DFT results

Ba2SrAl2O6 in C2/m / r2SCAN / volume of the unit cell (22 atoms): 373.6 Å³
Pt5Se4 in P21/c / r2SCAN+rVV10 / volume of the unit cell (18 atoms): 333.7 Å³
AgS2Sb in P21/m / r2SCAN+rVV10 / volume of the unit cell (8 atoms): 180.1 Å³
AlHNaP in P63mc / CAM-B3LYP / volume of the unit cell: 139.1 Å³ / number of formula units Z: 2
Ga3InS2Se2 in P3m1 / PET-OMat-S+D3(BJ) (machine-learned potential) / volume of the unit cell: 193.5 Å³ / number of atoms in the cell: 8
Ca2Rh2Tl3 in C2/m / r2SCAN / volume of the unit cell: 322.3 Å³ / number of formula units Z: 2
Ba4K2Sn29Zn5 in R3m / r2SCAN+rVV10 / volume of the unit cell (hexagonal axes, Z = 3): 3898 Å³
CaSe2 in P4/nmm / r2SCAN / volume of the unit cell: 144.2 Å³ / number of atoms in the cell: 6 / volume per atom: 24.04 Å³
AlBaF6Li in P-31c / r2SCAN / volume of the unit cell (18 atoms): 251.3 Å³
LiNa15O10Rb4 in C2 / r2SCAN / volume of the unit cell: 908.4 Å³ / number of atoms in the cell: 60
hexagonal close-packed La / PBEsol / volume of the unit cell (2 atoms): 69.06 Å³ / volume per atom: 34.53 Å³
BaClPSn in R3m / PW91 / volume of the unit cell (hexagonal axes, 12 atoms): 394.3 Å³
filled β-cristobalite-type CsN2Ta / N12-SX / volume of the unit cell: 708.8 Å³ / number of formula units Z: 8
La2O3 in R-3c / PBEsol / volume of the unit cell (hexagonal axes): 514.2 Å³ / number of atoms in the cell: 30 / volume per atom: 17.14 Å³
Ge3V5 in I4/mcm / revPBE / volume of the unit cell: 451.2 Å³ / number of formula units Z: 4 / volume per atom: 14.10 Å³
Li2Pd7Pt5Cd2 in I-42m / r2SCAN / volume of the unit cell (32 atoms): 482.8 Å³
Mn3O20Pd7 in P2/m / r2SCAN+U / volume of the unit cell (Z = 1): 334.2 Å³
Mg2GeO4 in Fd-3m / MACE-MPA-0+D3(BJ) (machine-learned potential) / volume of the unit cell: 574.6 Å³ / number of formula units Z: 8 / volume per atom: 10.26 Å³
Ca5F12Li2 in C2/m / r2SCAN / volume of the unit cell: 498.2 Å³ / number of formula units Z: 2
Ag2Co3Sn in C2/m / r2SCAN / volume of the unit cell (Z = 2): 180.6 Å³
Cd6SeTe5 in Pmm2 / PET-MAD-S 1.6 (machine-learned potential) / volume of the unit cell: 409.3 Å³ / number of formula units Z: 1
Mo in Im-3m / PBE / volume of the unit cell: 31.54 Å³ / number of atoms in the cell: 2
GeO6TiZn2 in R3 / MACE-MPA-0+D3(BJ) (machine-learned potential) / volume of the unit cell (hexagonal axes, 30 atoms): 309.0 Å³
BaCaAgAu2 in I-4m2 / PET-OMAD-S (machine-learned potential) / volume of the unit cell (Z = 2): 258.5 Å³